Simulation summary

At the r²SCAN level, InPa(BO3)2 in R-3 shows a unit cell volume (hexagonal axes, 30 atoms) of 444.6 Å³.
According to GGA-PBE, Zr2HgN2 in P4mm has a unit cell volume of 99.37 Å³ and a number of formula units Z of 1.
According to GGA-PBEsol, the magnesium lead sulfide MgPb₇S₈ in C2/m has a cell volume (Z = 2) of 790.8 Å³.
At the r2SCAN+rVV10 level, Sb₄Se₅S in R3m shows a cell volume (hexagonal axes) of 800.7 Å³, a number of formula units Z of 3 and a volume per atom of 26.69 Å³.